Calculated properties

r²SCAN run on Sr2NiAuIn4 [Amm2] finished: colour CIELAB (L*) = 79, colour CIELAB (a*) = -2, colour CIELAB (b*) = 0.00, colour CIELAB (C*) = 2
r²SCAN run on Ti4InGaN2 [P-6m2] finished: colour CIELAB (L*) = 79, colour CIELAB (a*) = -2, colour CIELAB (b*) = 4, colour CIELAB (C*) = 4
r²SCAN run on ThInH [Cmcm] finished: colour CIELAB (L*) = 78, colour CIELAB (a*) = -2, colour CIELAB (b*) = 0.00, colour CIELAB (C*) = 2
r²SCAN run on Y2ZrRu [Imm2] finished: colour CIELAB (L*) = 77, colour CIELAB (a*) = 1, colour CIELAB (b*) = 1, colour CIELAB (C*) = 1
r²SCAN run on CaPd4AlSn2 [R-3m] finished: colour CIELAB (L*) = 79, colour CIELAB (a*) = 6, colour CIELAB (b*) = 15, colour CIELAB (C*) = 16
r²SCAN run on SrPdAl [Pbcm] finished: colour CIELAB (L*) = 82, colour CIELAB (a*) = -2, colour CIELAB (b*) = 5, colour CIELAB (C*) = 5
r2SCAN+rVV10 run on PaHSeCl [R3m] finished: colour CIELAB (L*) = 54, colour CIELAB (a*) = 0.00, colour CIELAB (b*) = -8, colour CIELAB (C*) = 8
r²SCAN run on In3Sn [Immm] finished: colour CIELAB (L*) = 95, colour CIELAB (a*) = 0.00, colour CIELAB (b*) = -1, colour CIELAB (C*) = 1
r²SCAN run on cubic Laves phase TbAl2 finished: colour CIELAB (L*) = 83, colour CIELAB (a*) = -2, colour CIELAB (b*) = 6, colour CIELAB (C*) = 6
r²SCAN run on La8RuAg2 [C2/m] finished: colour CIELAB (L*) = 83, colour CIELAB (a*) = 0.00, colour CIELAB (b*) = 4, colour CIELAB (C*) = 4
r²SCAN run on Ti2In2C [R-3m] finished: colour CIELAB (L*) = 79, colour CIELAB (a*) = 1, colour CIELAB (b*) = 0.00, colour CIELAB (C*) = 1
r²SCAN run on LaAu2Sn [P63/mmc] finished: colour CIELAB (L*) = 75, colour CIELAB (a*) = 0.00, colour CIELAB (b*) = 2, colour CIELAB (C*) = 2
r²SCAN run on Ti2TaGe [P4/mmm] finished: colour CIELAB (L*) = 77, colour CIELAB (a*) = 1, colour CIELAB (b*) = 1, colour CIELAB (C*) = 1
r²SCAN run on BaIn3Ga [I4mm] finished: colour CIELAB (L*) = 82, colour CIELAB (a*) = -1, colour CIELAB (b*) = -4, colour CIELAB (C*) = 4
r²SCAN run on Hf2Pd2Ge [P4/mbm] finished: colour CIELAB (L*) = 80, colour CIELAB (a*) = 2, colour CIELAB (b*) = 3, colour CIELAB (C*) = 3
r²SCAN run on Pd2GaAl [P21] finished: colour CIELAB (L*) = 79, colour CIELAB (a*) = -2, colour CIELAB (b*) = 3, colour CIELAB (C*) = 4
r²SCAN run on BaSr2CaPt [P4/mmm] finished: colour CIELAB (L*) = 83, colour CIELAB (a*) = -4, colour CIELAB (b*) = 33, colour CIELAB (C*) = 33
r²SCAN run on V2Rh3Zn [P4/mmm] finished: colour CIELAB (L*) = 83, colour CIELAB (a*) = 0.00, colour CIELAB (b*) = 1, colour CIELAB (C*) = 1
r2SCAN+rVV10 run on AgPoBr4 [Cccm] finished: colour CIELAB (L*) = 69, colour CIELAB (a*) = 8, colour CIELAB (b*) = 23, colour CIELAB (C*) = 24
r²SCAN run on Ca2Ni2Au [Immm] finished: colour CIELAB (L*) = 77, colour CIELAB (a*) = -2, colour CIELAB (b*) = 0.00, colour CIELAB (C*) = 2
r²SCAN run on Pd3Pb2As [Cmc21] finished: colour CIELAB (L*) = 81, colour CIELAB (a*) = 0.00, colour CIELAB (b*) = 3, colour CIELAB (C*) = 3
r²SCAN run on MgIn [I41/amd] finished: colour CIELAB (L*) = 94, colour CIELAB (a*) = 0.00, colour CIELAB (b*) = -1, colour CIELAB (C*) = 1
r2SCAN+rVV10 run on NbSeS [P-6m2] finished: colour CIELAB (L*) = 64, colour CIELAB (a*) = -1, colour CIELAB (b*) = -7, colour CIELAB (C*) = 7
r²SCAN run on Hf3Pd7 [C2/m] finished: colour CIELAB (L*) = 75, colour CIELAB (a*) = 0.00, colour CIELAB (b*) = -2, colour CIELAB (C*) = 2
r²SCAN run on CaLaMgZn [F-43m] finished: colour CIELAB (L*) = 85, colour CIELAB (a*) = -12, colour CIELAB (b*) = 10, colour CIELAB (C*) = 16
r²SCAN run on LaIr6Ge4 [P-6m2] finished: colour CIELAB (L*) = 76, colour CIELAB (a*) = 0.00, colour CIELAB (b*) = 1, colour CIELAB (C*) = 1
r²SCAN run on La2Rh4CuP3 [P-4m2] finished: colour CIELAB (L*) = 75, colour CIELAB (a*) = 3, colour CIELAB (b*) = 4, colour CIELAB (C*) = 5
r2SCAN+rVV10 run on TbZrSb [I4/mmm] finished: colour CIELAB (L*) = 72, colour CIELAB (a*) = 2, colour CIELAB (b*) = 0.00, colour CIELAB (C*) = 2
r2SCAN+rVV10 run on Ba2GaSnN [P21/m] finished: colour CIELAB (L*) = 67, colour CIELAB (a*) = -3, colour CIELAB (b*) = 3, colour CIELAB (C*) = 4
r²SCAN run on Co4ZnGe6 [I-42m] finished: colour CIELAB (L*) = 74, colour CIELAB (a*) = -1, colour CIELAB (b*) = -1, colour CIELAB (C*) = 2
r²SCAN run on BaSrAu4 [Immm] finished: colour CIELAB (L*) = 74, colour CIELAB (a*) = -7, colour CIELAB (b*) = 9, colour CIELAB (C*) = 12
r²SCAN run on Sc4Ru7Ge6 [Im-3m] finished: colour CIELAB (L*) = 77, colour CIELAB (a*) = 0.00, colour CIELAB (b*) = 1, colour CIELAB (C*) = 1